Calculated properties

compound & symmetry & functional & result \\
\hline
TaFe$_{4}$Zn & F-43m, no. 216 & r2SCAN meta-GGA & abs(m$_{spin}$) on Ta (SOC) 0.79 μB; abs(m$_{spin}$) on Fe (SOC) 2.21 μB; total spin magnetic moment with spin-orbit coupling 7.21 μB per formula unit \\
Fr$_{2}$AmCl$_{6}$ & I4/mmm, no. 139 & r2SCAN+rVV10 & abs(m$_{spin}$) on Am (SOC) 4.84 μB; total spin magnetic moment with spin-orbit coupling 4.85 μB per formula unit \\
BiZnIn$_{2}$O$_{6}$ & R3, no. 146 & r2SCAN meta-GGA & abs(m$_{spin}$) on O (SOC) 0.11 μB \\
TlNiPuF$_{6}$ & P-31c, no. 163 & r2SCAN+U & abs(m$_{spin}$) on Ni (SOC) 1.74 μB; abs(m$_{spin}$) on Pu (SOC) 4.23 μB \\
CsCuI2Cl6 & P-1 & r2SCAN+rVV10 & abs(m$_{spin}$) on Cu (SOC) 0.27 μB; total spin magnetic moment with spin-orbit coupling 0.20 μB per formula unit \\
PbMnIn$_{2}$I$_{6}$ & R3, no. 146 & r2SCAN+U+rVV10 & abs(m$_{spin}$) on Mn (SOC) 4.60 μB \\
KPdNp2S4 & Cmcm & r2SCAN meta-GGA & abs(m$_{spin}$) on Pd (SOC) 0.15 μB; abs(m$_{spin}$) on Np (SOC) 3.23 μB; total spin magnetic moment with spin-orbit coupling 6.76 μB per formula unit \\
Ba$_{2}$Sr$_{6}$RhAu & Fm-3m, no. 225 & r2SCAN meta-GGA & abs(m$_{spin}$) on Ba (SOC) 0.15 μB; abs(m$_{spin}$) on Rh (SOC) 0.19 μB; total spin magnetic moment with spin-orbit coupling 1.08 μB per formula unit \\
YbY$_{2}$RhPd$_{2}$Pb$_{3}$ & Amm2, no. 38 & r2SCAN meta-GGA & abs(m$_{spin}$) on Yb (SOC) 0.18 μB \\
CaPuCl$_{6}$ & R-3, no. 148 & r2SCAN+U & abs(m$_{spin}$) on Pu (SOC) 3.69 μB; total spin magnetic moment with spin-orbit coupling 3.84 μB per formula unit \\
NaTlOsCl$_{6}$ & C2, no. 5 & r2SCAN+rVV10 & abs(m$_{spin}$) on Os (SOC) 1.08 μB \\
TiTa$_{2}$S$_{4}$ & C2/m, no. 12 & r2SCAN meta-GGA & abs(m$_{spin}$) on Ti (SOC) 0.89 μB \\